DFT results

Compound; Space group; Method; Result
Au1 Zn1; P21/m; PET-MAD-S 1.6 (machine-learned potential); conventional cell volume (Z = 4) 126.0 Å³
RbBiZnTe3; Cmcm; HSE06 hybrid DFT; "conventional cell volume (24 atoms) 866.9 Å³; volume per atom 36.12 Å³"
cadmium metavanadate (CdV2O6); C2/m; SevenNet-0 (machine-learned potential); "volume of the unit cell 265.2 Å³; number of atoms in the cell 18"
InSbS4; Cmmm; DFT (PBEsol); cell volume V (Z = 2) 280.8 Å³
M'-YTaO4; P2/c; r2SCAN meta-GGA; "conventional cell volume 147.5 Å³; number of atoms in the cell 12"
CrNi7As2Te2; I4/mmm; r2SCAN meta-GGA; volume of the conventional unit cell (Z = 2) 366.2 Å³
L12 ScPt3; Pm-3m; DFT-LDA; volume of the conventional unit cell (4 atoms) 60.25 Å³
rubidium dysprosium double sulfate (RbDy(SO4)2); Pnna; r2SCAN meta-GGA; "unit cell volume 659.0 Å³; number of formula units Z 4"
Ag2 Au1; R-3m; DFT (PBEsol); "volume of the conventional unit cell (hexagonal axes) 150.7 Å³; number of atoms in the cell 9"
Se4 Ti1 Zr1; P2/m; rVV10; "unit cell volume 145.8 Å³; number of formula units Z 1; volume per atom 24.31 Å³"
C1 Cr1 N5 Nb1 W4; Pm; HSEsol; "unit cell volume 118.9 Å³; number of atoms in the cell 12"
Cs5RbO2Br2; I4/mmm; DFT (PBE); "unit cell volume 796.2 Å³; number of formula units Z 2"
Li2 Na1 P1; Fm-3m; DFT (PBEsol); "volume of the unit cell 238.9 Å³; number of formula units Z 4"
KF; Fm-3m; optB86b-vdW; "volume of the conventional unit cell (Z = 4) 151.0 Å³; volume per atom 18.87 Å³"
CsYCdI6; P312; HSE06 hybrid DFT; "conventional cell volume 460.8 Å³; number of atoms in the cell 9"
Ba1 Ga2 Si2 Sr2; Immm; DFT (PBEsol); "conventional cell volume (14 atoms) 382.1 Å³; volume per atom 27.29 Å³"